Computed values

CuAu-type NbIr (-1% uniaxial strain along [100]) was studied in HSE06 (remark: without LO-TO splitting), where its highest zone-center phonon frequency equals 212 cm-1.
Ni2AuAg in No. 225 (on the lattice of Ni2AuSn) was studied in BEEF-vdW (remark: without LO-TO splitting), where its highest zone-center phonon frequency equals 180 cm-1.
Within HSE06, Ag2CdSiSeTe3 in No. 8 (-3.6% biaxial strain in the (100) plane, other dimensions held) (remark: without LO-TO splitting) is found to have a highest zone-center phonon frequency of 417 cm-1.
Pt3AuAl8 in Pm-3m was studied in EAM (force field) (remark: without LO-TO splitting), where its highest zone-center phonon frequency equals 277 cm-1.
1T-GeI2 (-0.75% biaxial strain in the (0001) plane) was studied in rVV10 (remark: without LO-TO splitting), where its highest zone-center phonon frequency equals 165 cm-1.
Within PET-OMat-S (machine-learned potential), Y2In2AlN5 in R-3m (remark: without LO-TO splitting) is found to have a highest zone-center phonon frequency of 601 cm-1.
Within r2SCAN, Pt3Ge2 in Cmcm (remark: has imaginary modes; without LO-TO splitting) is found to have a highest zone-center phonon frequency of 236 cm-1.
Within r2SCAN, Ag2CrTi2S6 in No. 12 (remark: has imaginary modes; without LO-TO splitting) is found to have a highest zone-center phonon frequency of 374 cm-1.
Within PET-OMAD-S (machine-learned potential), K2SbBr5 in No. 5 (remark: without LO-TO splitting) is found to have a highest zone-center phonon frequency of 160 cm-1.
Within r²SCAN+rVV10, LiTcO4·3H2O in P63mc (remark: without LO-TO splitting) is found to have a highest zone-center phonon frequency of 3617 cm-1.
MgZnNBr in No. 33 was studied in r2SCAN (remark: without LO-TO splitting), where its highest zone-center phonon frequency equals 723 cm-1.
HfTiN in No. 129 was studied in HSE06 (remark: without LO-TO splitting), where its highest zone-center phonon frequency equals 528 cm-1.